Simulation summary

Compound & Space group & System & Functional & Remark & Result & measured \\
\hline
Ge2PBr & - & sheet & PBEsol & - & length of lattice vector a 3.731 Å; b-axis length 4.416 Å; average nearest-neighbor distance 2.480 Å; out-of-plane distance between the outermost atoms 8.461 Å; smallest first-neighbour distance of bromine 2.659 Å; maximum first-shell bond length around bromine 2.659 Å & - \\
CrIr2Zn & P63/mmc & - & r2SCAN & - & maximum atomic magnetic moment μ$_{max}$ 2.31 μB; μ$_{0M}$ 0.00 T; magnitude of the spin polarization at the Fermi level 0.0 %; energy by which FM order is favored over the best competing order -153 meV per magnetic atom & - \\
Sc2B2O5F2 & I-42m & - & HSE06 & - & calculated E$_{gap}$ 6.5 eV & - \\
RhIrAl2 & P4/mmm & on the lattice of RhNiAl2 & r2SCAN & - & room-temperature resistivity 5 uOhm cm & - \\
LiAsO$_3$ & Fddd, #70 & - & r2SCANh & - & magnetic moment 0.0 Bohr magnetons per atom & - \\
lutetium vanadium antimonide Lu$_6$VSb$_2$ & Cmcm, #63 & - & r2SCAN & - & maximum atomic magnetic moment μ$_{max}$ 2.94 μB; μ$_{0M}$ 0.01 T; magnitude of the spin polarization at the Fermi level 4 %; energy by which FM order is favored over the best competing order -189 meV per magnetic atom & - \\
BeHPO4·5H2O & P1 & - & r2SCAN+rVV10 & - & volume per atom 8 A^3/atom & - \\
cubic ZnS & - & +0.5% uniaxial strain along [111] & PBE+D3(BJ) & - & E$_{strain}$ 0.160 meV/atom; uniaxial tensile stress (negative in compression) 0.588 GPa & - \\
hafnium sulfide HfS$_2$ & Fd-3m, #227 & - & r2SCAN, of the electrons alone, at long wavelengths & - & birefringence Δn 0.000; refractive index 2.766 & HfS2 (P-3m1): refractive index 2.49 \\
vanadium osmium silicide V$_4$Os$_3$Si & Im-3m, #229 & - & r2SCAN & - & ΔH$_f$ -0.3 eV/atom & - \\
Ba$_2$B$_3$S$_6$F & P-6c2, #188 & - & HSE06 & - & volume per atom 28 A^3/atom & - \\
vanadium technetium fluoride V$_3$Tc$_2$F$_{15}$ & C2, #5 & - & r2SCAN+U & - & magnetic moment 0.1 Bohr magnetons per atom & - \\
WGe2 & I4/mmm & (001) surface, 8.3 Å film & PBE & - & specific surface energy 1.4 J m⁻² & - \\
platinum sulfide PtS$_2$ & - & nanosheet, two layers, turned 180°, S over S & rev-vdW-DF2 & - & CBM depth below vacuum 4.8 eV & - \\
BaSnTeO6 & P312 & - & PBE & - & D$_{calc}$ 5.39 g/cm³; energy relative to competing phases -42 meV/atom; cohesion energy 4.67 eV/atom & - \\
ZrSi7C8 & P3m1 & - & GFN1-xTB (tight binding) & - & hole effective mass (harmonic mean over directions) 1.455 m₀ & - \\
sodium nitride NaN$_3$ & R-3m, #166 & - & PET-OMat-S (machine-learned potential) & - & ΔH$_f$ -0.2 eV/atom & formation enthalpy 21.7 kJ/mol, or 0.0562 eV/atom (298.15 K) \\
Al$_6$P$_3$SbAs$_2$ & C2, #5 & - & PBE & - & hole effective mass (harmonic mean over directions) 0.305 m₀; arithmetic mean of the Voigt and Reuss shear moduli 40.74 GPa; Young's modulus (Voigt–Reuss–Hill average) 102.5 GPa; maximum zone-centre vibrational frequency of the computational cell 394.9 cm-1; mixing energy relative to Al$_2$PSb and Al$_2$PAs in the P-4m2 structure 4.970 meV/atom & - \\
PtS & P42/mmc & -2% biaxial strain in the (001) plane & GFN1-xTB (tight binding) & doubtful: it relaxed to a cell whose proportions differ from the given one's by over 8% & E$_{strain}$ 4.217 meV/atom; mean in-plane stress σ$_∥$ (positive = tensile) -1.813 GPa & - \\
HgIn(CO$_3$)$_2$ & R-3, #148 & - & r2SCAN & - & calculated direct band gap 0.64 eV & - \\
UGeSe & P4/nmm, #129 & - & r2SCAN & - & ΔH$_f$ -1.1 eV/atom & - \\
γ′-Fe$_4$N & Pm-3m, #221 & double counting: fixed, kelvin: 600 & PBEsol+DMFT at 600 K with a fixed double counting & - & magnetic-ion character at the poorer band edge in DMFT, set to 0 if gapless or if a wide band determines the gap 0.0 % & - \\
BeSbAs & Pna2$_1$, #33 & - & r2SCAN, of the electrons alone & - & refractive index 3.372; birefringence Δn 0.156 & - \\
MoFeNi$_6$ intermetallic & P-6m2, #187 & - & r2SCAN & - & maximum atomic magnetic moment μ$_{max}$ 3.34 μB; μ$_{0M}$ 0.79 T; magnitude of the spin polarization at the Fermi level 8 %; energy by which FM order is favored over the best competing order 17 meV per magnetic atom & - \\